Computed values

BaZnSbH (P4/nmm) by HSE06 hybrid DFT -> computed fundamental gap including spin–orbit effects 0.00 eV